Computed values

## Nb15Ru [Pm-3m]
r²SCAN results
color coordinate L*: 82
CIELAB a* (+ red, − green): 0.00
CIELAB b*: 2
C* (CIELAB color): 2

## CaV2Al20 [Fd-3m]
r²SCAN results
color coordinate L*: 85
CIELAB a* (+ red, − green): -1
CIELAB b*: 0.00
C* (CIELAB color): 1

## Au3Sn2Bi3 [Cmcm]
r2SCAN+rVV10 results
color coordinate L*: 88
CIELAB a* (+ red, − green): 1
CIELAB b*: 0.00
C* (CIELAB color): 1

## Ag2GaBi [R-3m]
r²SCAN results
color coordinate L*: 86
CIELAB a* (+ red, − green): -1
CIELAB b*: 8
C* (CIELAB color): 8

## Sc2MoMn [P4mm]
r²SCAN results
color coordinate L*: 77
CIELAB a* (+ red, − green): 0.00
CIELAB b*: 1
C* (CIELAB color): 1

## La2AuGa [Amm2]
r²SCAN results
color coordinate L*: 80
CIELAB a* (+ red, − green): -2
CIELAB b*: 5
C* (CIELAB color): 5

## Ca3Y3Ni4 [Amm2]
r²SCAN results
color coordinate L*: 79
CIELAB a* (+ red, − green): 1
CIELAB b*: -1
C* (CIELAB color): 1

## Y2AuAl8 [P4/mmm]
r²SCAN results
color coordinate L*: 80
CIELAB a* (+ red, − green): -1
CIELAB b*: -5
C* (CIELAB color): 5

## Sc2Ru2Al [Immm]
r²SCAN results
color coordinate L*: 79
CIELAB a* (+ red, − green): 2
CIELAB b*: 1
C* (CIELAB color): 2

## CrCuAl2 [P4/mmm]
r²SCAN results
color coordinate L*: 76
CIELAB a* (+ red, − green): 0.00
CIELAB b*: 2
C* (CIELAB color): 2

## YMg8Ni4 [I4/mmm]
r²SCAN results
color coordinate L*: 80
CIELAB a* (+ red, − green): -1
CIELAB b*: -6
C* (CIELAB color): 6

## Ca5In2 [R-3m]
r²SCAN results
color coordinate L*: 77
CIELAB a* (+ red, − green): 0.00
CIELAB b*: 5
C* (CIELAB color): 5

## SrMg5In6 [Cmmm]
r²SCAN results
color coordinate L*: 90
CIELAB a* (+ red, − green): 3
CIELAB b*: 2
C* (CIELAB color): 3

## Cu2AsSe2S [Cmc21]
r²SCAN results
color coordinate L*: 60
CIELAB a* (+ red, − green): -6
CIELAB b*: -5
C* (CIELAB color): 8

## Rh4CuIn3 [P4/mmm]
r²SCAN results
color coordinate L*: 78
CIELAB a* (+ red, − green): 0.00
CIELAB b*: 4
C* (CIELAB color): 4

## ErCu4Al8 [I4/mmm]
r²SCAN results
color coordinate L*: 84
CIELAB a* (+ red, − green): 0.00
CIELAB b*: -1
C* (CIELAB color): 1

## GaCr2Se4 [Fd-3m]
r²SCAN results
color coordinate L*: 62
CIELAB a* (+ red, − green): -5
CIELAB b*: 4
C* (CIELAB color): 7

## Y6InGe2Se3 [C2/m]
r2SCAN+rVV10 results
color coordinate L*: 67
CIELAB a* (+ red, − green): 0.00
CIELAB b*: 5
C* (CIELAB color): 5

## Ca2Cu2Si [C2/c]
r²SCAN results
color coordinate L*: 81
CIELAB a* (+ red, − green): 0.00
CIELAB b*: 5
C* (CIELAB color): 5

## Tl3Au2Br7 [I4/mmm]
r2SCAN+rVV10 results
color coordinate L*: 40
CIELAB a* (+ red, − green): 12
CIELAB b*: -6
C* (CIELAB color): 14

## Co8Ir [I4/mmm]
r²SCAN results
color coordinate L*: 84

## V2MoCo [P4/mmm]
r²SCAN results
color coordinate L*: 84
CIELAB a* (+ red, − green): -1
CIELAB b*: 6
C* (CIELAB color): 6

## V3PtC [Imma]
r²SCAN results
color coordinate L*: 78
CIELAB a* (+ red, − green): 3
CIELAB b*: -2
C* (CIELAB color): 4

## CoNi3Si8 [Pm-3m]
r²SCAN results
color coordinate L*: 69
CIELAB a* (+ red, − green): -1
CIELAB b*: -8
C* (CIELAB color): 9